First-principles data

* calcium cobalt platinum silicide (Ca₂CoPt₃Si₄) (space group P4̄m2, No. 115): r²SCAN log moment slope with log volume 2.52, hydrostatic bulk modulus 130 GPa
* lutetium rhodium boride (LuRh₃B) (space group Pm3̄m, No. 221): r²SCAN log moment slope with log volume 6.82, hydrostatic bulk modulus 205 GPa
* Fe₆NiPt₅ intermetallic (space group Immm, No. 71): r²SCAN log moment slope with log volume 0.44, hydrostatic bulk modulus 211 GPa
* NbMnPd₆ intermetallic (space group P4/mmm, No. 123): r²SCAN log moment slope with log volume 0.15, hydrostatic bulk modulus 186 GPa
* BaSr2RuO5 (space group Immm): r²SCAN log moment slope with log volume 0.12, hydrostatic bulk modulus 117 GPa
* Hf₂Mo₃Cr intermetallic (space group R3̄m, No. 166): r²SCAN log moment slope with log volume 4.49, hydrostatic bulk modulus 178 GPa
* Co₄MgP₁₂O₃₆ (space group P1, No. 1): r2SCAN+U log moment slope with log volume 0.00, hydrostatic bulk modulus 81.2 GPa
* VMn₃Co₄ intermetallic (space group I4/mmm, No. 139): r²SCAN log moment slope with log volume 0.83, hydrostatic bulk modulus 177 GPa